Simulation summary

With PBEsol+DMFT, we obtain for NiPtSi (P4/nmm) an electronic heat capacity coefficient of 0.777 mJ/(mol K²).
With PBEsol+DMFT, we obtain for TaNi3 (Pm-3m) (lattice fixed to that of TaRh3) an electronic heat capacity coefficient of 43.64 mJ/(mol K²).
Calculations on MnFe2Ni (I4/mmm) (+2% biaxial strain in the (001) plane) with PBEsol+DMFT yield an electronic heat capacity coefficient of 59.72 mJ/(mol K²).
Calculations on Cr2As (P4/nmm) with PBEsol+DMFT yield an electronic heat capacity coefficient of 17.997 mJ/(mol K²).
Calculations on TaMo2S4 (C2/m) (on the lattice of VMo2S4) with PBEsol+DMFT yield an electronic heat capacity coefficient of 8.813 mJ/(mol K²).
With PBEsol+DMFT, we obtain for VB4 (C2/m) an electronic heat capacity coefficient of 4.450 mJ/(mol K²).
Calculations on NiCuSn2 (P2_1/m) with PBEsol+DMFT yield an electronic heat capacity coefficient of 3.912 mJ/(mol K²).
With PBEsol+DMFT, we obtain for Hf2Ni2Zn3 (C2/m) an electronic heat capacity coefficient of 11.172 mJ/(mol K²).
Calculations on the (110) surface of VPt (P4/mmm) (5.7 Å film) with PBEsol+DMFT yield an electronic heat capacity coefficient of 10.496 mJ/(mol K²).
With PBEsol+DMFT, we obtain for TaW5Mo4 (P4/mmm) (+3% equibiaxial strain in (001)) an electronic heat capacity coefficient of 12.68 mJ/(mol K²).
Calculations on MgY2Rh2 (Immm) (under 1.5 GPa) with PBEsol+DMFT yield an electronic heat capacity coefficient of 7.015 mJ/(mol K²).
Calculations on Ti4PbC2Se (P-6m2) with PBEsol+DMFT yield an electronic heat capacity coefficient of 10.384 mJ/(mol K²).
With PBEsol+DMFT, we obtain for Cr3Ge (Pm-3n) (-4.5% equibiaxial strain in (111)) an electronic heat capacity coefficient of 8.644 mJ/(mol K²).
Calculations on Mn2Ga2AlIn (Amm2) with PBEsol+DMFT yield an electronic heat capacity coefficient of 65.58 mJ/(mol K²).
Calculations on NiTe (R3m) with PBEsol+DMFT yield an electronic heat capacity coefficient of 3.410 mJ/(mol K²).
With PBEsol+DMFT, we obtain for Nb6GaBi (Pm-3) an electronic heat capacity coefficient of 41.752 mJ/(mol K²).
With PBEsol+DMFT, we obtain for YFeB (P4/nmm) an electronic heat capacity coefficient of 11.727 mJ/(mol K²).
With PBEsol+DMFT, we obtain for CoRu3Pd4Si4 (I-42m) an electronic heat capacity coefficient of 45.28 mJ/(mol K²).
With PBEsol+DMFT, we obtain for Sc2RuPt (Fm-3m) an electronic heat capacity coefficient of 2.624 mJ/(mol K²).
With PBEsol+DMFT, we obtain for TaNi (P4/mmm) an electronic heat capacity coefficient of 5.010 mJ/(mol K²).
Calculations on CrCo2 (Cm) with PBEsol+DMFT yield an electronic heat capacity coefficient of 14.967 mJ/(mol K²).
With PBEsol+DMFT, we obtain for Rh4Co2Al3Pt3 (Cmmm) ((2+2) SL) an electronic heat capacity coefficient of 77.39 mJ/(mol K²).
With PBEsol+DMFT, we obtain for Ru2PtAl3 (P4/mmm) (under 20 GPa) an electronic heat capacity coefficient of 4.938 mJ/(mol K²).
With PBEsol+DMFT, we obtain for Ni2Al3 (I4/mmm) an electronic heat capacity coefficient of 3.155 mJ/(mol K²).
With PBEsol+DMFT, we obtain for Hf3TaFe4 (P4/mmm) an electronic heat capacity coefficient of 25.832 mJ/(mol K²).
With PBEsol+DMFT, we obtain for NbTaAl (Imma) (lattice fixed to that of NbWAl) an electronic heat capacity coefficient of 5.802 mJ/(mol K²).
Calculations on HfZrTi2Mn2Ru2 (P-4m2) with PBEsol+DMFT yield an electronic heat capacity coefficient of 26.312 mJ/(mol K²).
With PBEsol+DMFT, we obtain for VFe2Ni (R-3m) an electronic heat capacity coefficient of 73.00 mJ/(mol K²).
With PBEsol+DMFT, we obtain for ZrNi2Si2 (I4/mmm) an electronic heat capacity coefficient of 6.365 mJ/(mol K²).
With PBEsol+DMFT, we obtain for Ir4Co (I4/m) an electronic heat capacity coefficient of 20.815 mJ/(mol K²).
Calculations on μ-Nb6Co7 (R-3m) with PBEsol+DMFT yield an electronic heat capacity coefficient of 54.52 mJ/(mol K²).
With PBEsol+DMFT, we obtain for VFe2C (Pna2_1) an electronic heat capacity coefficient of 20.120 mJ/(mol K²).